First-principles data

We ran MACE-MPA-0 (machine-learned potential) on KHgI3 (potassium triiodomercurate) (space group No. 221) and found that its unit cell volume (5 atoms) is 219.5 Å³.
We ran PET-OMAD-S (machine-learned potential) on Ag2ZnTiS2Te2 (space group Fmm2) and found that its volume of the unit cell (32 atoms) is 799.0 Å³.
We ran DFT (r2SCAN) on ordered Cs0.5Rb0.5Sn2Br5 (space group No. 97) and found that its unit cell volume is 1114 Å³, its number of atoms in the cell is 32 and its volume per atom is 34.81 Å³.
We ran CAM-B3LYP on orthorhombic strontium zirconate (space group No. 62) and found that its conventional cell volume is 277.6 Å³ and its number of atoms in the cell is 20.